## thortveitite-type Sc2Ge2O7 [C2/m], hole transport
r²SCAN+SOC results
remark: The holes are so heavy that they may hop rather than move in bands, which the calculation assumes
thermopower S with 1e+18 carriers/cm³ at 600 K: 848 μV K⁻¹
thermopower S with 1e+19 carriers/cm³ at 600 K: 650 μV K⁻¹
thermopower S with 1e+20 carriers/cm³ at 600 K: 451 μV K⁻¹
thermopower S with 1e+21 carriers/cm³ at 600 K: 253 μV K⁻¹

## Sb2 Se5 W1 [P1]
r²SCAN+rVV10 results
V/N: 26.1 Å^3/atom

## Ge1 In2 N2 O2 [Imma]
r²SCAN+rVV10 results
enthalpy of formation: -0.90 eV atom⁻¹

## Ba2Mg16Zn [R3m]
DFT (r2SCAN) results
bulk modulus B_0: 33 GPa

## KPd5 [P6/mmm]
DFT (r2SCAN) results
net magnetization: 0.00 Bohr magnetons per atom

## interface between Cu (001) and PbWO4 (101)
r²SCAN+rVV10 with HSE06 band edges results
n-type barrier height: 1.78 eV

## Ag2 Cu1 In1 [I-4m2]
DFT (r2SCAN) results
plasma frequency: 8.90 eV
Fermi velocity v_F (rms): 13.8 ×10⁵ m/s
ρ_0λ product: 8.66 ×10⁻¹⁶ Ω m²
ω_p,min: 8.83 eV
max. plasma freq.: 9.05 eV
product of bulk resistivity and mean free path (ρ_0λ) along the optimal axis: 8.38 ×10⁻¹⁶ Ω m²

## Co4 Si2 Y1 [P4_2/mnm]
DFT (r2SCAN) results
N(E_F): 0.68 per eV per atom